TlInP2S7 (C2); r²SCAN+rVV10; closest P–S contact distance: 2.01 Å; closest In–S contact distance: 2.60 Å; closest Tl–S contact distance: 3.38 Å
NaAlP2S6 (#43); r2SCAN meta-GGA; closest P–S contact distance: 2.02 Å; closest Al–S contact distance: 2.41 Å; closest Na–S contact distance: 2.89 Å
Ca2GeP2 (#36); r2SCAN meta-GGA; closest Ge–P contact distance: 2.36 Å; closest Ca–P contact distance: 2.90 Å
Sr5ZnGa6S15 (#40); r2SCAN meta-GGA; closest Ga–S contact distance: 2.21 Å; closest Zn–S contact distance: 2.33 Å; closest Sr–S contact distance: 2.89 Å
K3LiIrO4 (#15); r2SCAN meta-GGA; closest Ir–O contact distance: 1.91 Å; closest Li–O contact distance: 1.91 Å; closest K–O contact distance: 2.67 Å
NbRh6In5 (#65); r2SCAN meta-GGA; closest Nb–Rh contact distance: 2.72 Å; closest Rh–In contact distance: 2.73 Å
ScZrGe (#129); r2SCAN meta-GGA; closest Sc–Ge contact distance: 2.81 Å; smallest zirconium–zirconium separation d_min: 2.88 Å
AgIn3Sb2Te2 (#115); r²SCAN+rVV10; closest Ag–Te contact distance: 2.77 Å; closest In–Sb contact distance: 2.81 Å
Rh4PdAl5 (#123); r2SCAN meta-GGA; closest Rh–Al contact distance: 2.57 Å; closest Pd–Al contact distance: 2.65 Å
Pb4Gd3BiO14 (#166); r2SCAN meta-GGA; closest Pb–O contact distance: 2.16 Å; closest Gd–O contact distance: 2.32 Å; closest Bi–O contact distance: 2.38 Å
Rb2LiCaF6 (P4/mmm); r2SCAN meta-GGA; closest Li–F contact distance: 1.87 Å; closest Ca–F contact distance: 2.19 Å; closest Rb–F contact distance: 2.91 Å
PbV2(P2O7)2 (#2); r²SCAN+U; closest P–O contact distance: 1.50 Å; closest V–O contact distance: 1.95 Å; closest Pb–O contact distance: 2.52 Å
SrFe2(SeO3)4 (#10); r²SCAN+U; closest Se–O contact distance: 1.68 Å; closest Fe–O contact distance: 1.99 Å; closest Sr–O contact distance: 2.64 Å
Ba4PdAu2 (#12); r2SCAN meta-GGA; closest Ba–Pd contact distance: 3.21 Å; closest Ba–Au contact distance: 3.26 Å
Nb12Sn3Sb (#47); r2SCAN meta-GGA; smallest niobium–niobium separation d_min: 2.61 Å; closest Nb–Sb contact distance: 2.95 Å; closest Nb–Sn contact distance: 2.96 Å
PaCl5 (protactinium pentachloride) (#15); r²SCAN+rVV10; closest Pa–Cl contact distance: 2.48 Å